Task: estimate the PBE+U result for the Gd-Cu-Ga compound Gd3Cu4Ga7 (space group C2/m).
Answer: unit cell volume 503.2 Å³ and number of formula units Z 2

Task: estimate the r²SCAN+D3 result for hexagonal LiIO3.
Answer: unit cell volume 129.7 Å³ and number of formula units Z 2

Q: What does DFT-r2SCAN give for ScSbO4 (space group I-4m2)?
A: The unit-cell volume (12 atoms) is 159.6 Å³ and the volume per atom is 13.30 Å³.

Q: What does r²SCAN+rVV10 give for Cs3Na2SnAs3 (space group P-62m)?
A: The unit-cell volume (9 atoms) is 329.2 Å³.